Simulation summary

## NaCl-type ThGe
r2SCAN results
unit-cell volume: 226.1 Å³
number of atoms in the cell: 8

## TiMn2 (space group P63/mmc)
RPBE results
unit-cell volume: 155.3 Å³
number of atoms in the cell: 12

## NiCu (space group Cmmm)
PBEsol results
unit-cell volume (Z = 2): 43.40 Å³

## dilithium metasilicate (space group Cmc21)
rigid-ion Morse (force field) results
unit-cell volume: 240.5 Å³
number of atoms in the cell: 24
volume per atom: 10.02 Å³

## Ca2Pd5O12 (space group P-1)
r2SCAN results
unit-cell volume: 248.5 Å³
number of atoms in the cell: 19
volume per atom: 13.08 Å³

## BaCaFe (space group P21/m)
r2SCAN results
unit-cell volume: 227.9 Å³
number of atoms in the cell: 6

## alpha-lanthanum carbide
PBE results
unit-cell volume (6 atoms): 102.7 Å³

## Cu2Mn(AsO4)2 (space group P-1)
r2SCAN+U results
unit-cell volume: 156.7 Å³
number of formula units Z: 1

## L12 CrNi3
MEAM (force field) results
unit-cell volume: 44.46 Å³
number of formula units Z: 1

## wurtzite mercury(II) selenide (space group P63mc)
r2SCAN+rVV10 results
unit-cell volume (Z = 2): 116.1 Å³
volume per atom: 29.03 Å³

## BaHgSe2 (space group Pmc21)
HSEsol results
unit-cell volume (16 atoms): 487.4 Å³

## NaLiMnS2 (space group Cm)
PET-OMat-S (machine-learned potential) results
unit-cell volume (10 atoms): 194.1 Å³

## zirconium titanate (space group Pmmm)
PBE results
unit-cell volume: 142.6 Å³
number of atoms in the cell: 12

## AlB2N3 (space group C2/m)
rev-vdW-DF2 results
unit-cell volume (24 atoms): 242.1 Å³

## LuCuO2 (space group P63/mmc)
r2SCAN results
unit-cell volume: 115.8 Å³
number of atoms in the cell: 8

## CdZn2V6O12 (space group C2/c)
r2SCAN+U results
unit-cell volume (84 atoms): 924.8 Å³